| Formula | Symmetry | Functional | Result |
|---|---|---|---|
| TlMg2H2F7 | Amm2 | r2SCAN+rVV10 | volume of the conventional unit cell (Z = 2) 298.8 Å³ |
| B20 rhodium monosilicide | P213 | PBEsol | volume of the unit cell (8 atoms) 102.0 Å³; volume per atom 12.75 Å³ |
| Mo | Im-3m | LDA | volume of the unit cell (2 atoms) 30.28 Å³ |
| CrRu5 | Cmmm | r²SCAN | volume of the unit cell (Z = 2) 159.1 Å³ |
| ordered W0.75Mo0.25 | Cmmm | PBEsol | cell volume 124.8 Å³; number of atoms in the cell 8; volume per atom 15.60 Å³ |
| LaNi2Sn2 | P21/m | r²SCAN | volume of the conventional unit cell 203.0 Å³; number of formula units Z 2 |
| BiLiOSe | P4/nmm | MACE-MPA-0+D3(BJ) (machine-learned potential) | unit-cell volume 138.8 Å³; number of atoms in the cell 8 |
| GaIn3Se2Te2 | C2 | MACE-MPA-0 (machine-learned potential) | volume of the conventional unit cell 511.0 Å³; number of formula units Z 2; volume per atom 31.93 Å³ |